Simulation summary

compound; space group; functional; absorption cross section per unit volume of a small sphere in water from 400 to 700 nm [μm²/μm³]; absorption cross section per unit volume of a small sphere in water from 700 to 1350 nm [μm²/μm³]
Au2MnZr6; P-62m; r²SCAN; 15; 5.1
La3CuAl3Sn2; P-62m; r²SCAN; 13; 3.6
Au6PdSc; C2/m; r²SCAN; 16; 6.2
PdY; Pnma; r²SCAN; 22; 6.4
Al12CuY4; Im-3m; r²SCAN; 10; 4.3
LaMg3Pd2; C2/m; r²SCAN; 29; 4.0
GaMg3Ca; P2_1/m; r²SCAN; 14; 5.3
Pt5Rh7; C2/m; r²SCAN; 7.4; 1.5
Zn7Fe; Fm-3m; r²SCAN; 10; 3.7
CdCuDy; P-62m; r²SCAN; 21; 7.2
AgMg3Sr; P2_1/m; r²SCAN; 20; 3.7
Pt2Ta; Cmcm; r²SCAN; 5.3; 3.5
ScLaP; P4/nmm; r²SCAN; 16; 7.8
Zr2RuB6; Pbam; r²SCAN; 13; 5.8
AgMg8Sc2; P4/mmm; r²SCAN; 18; 5.1
Cu4LaP3; P4/mmm; r²SCAN; 20; 7.8
SnIn4; C2/m; r²SCAN; 4.4; 1.3
Fe5Ni; Cmmm; r²SCAN; 16; 5.2
molybdenum diboride; P6_3/mmc; r²SCAN; 13; 5.7
LaTa2N4; Cmcm; r²SCAN; 8.9; 7.6
Ga4Pd3Zr2; Cmce; r²SCAN; 18; 5.4
Pd2Mg3Y; Immm; r²SCAN; 27; 4.1
Y3Mg2AgAu2In; Amm2; r²SCAN; 21; 5.4
Zn4Mg3Y; P4/mmm; r²SCAN; 13; 3.4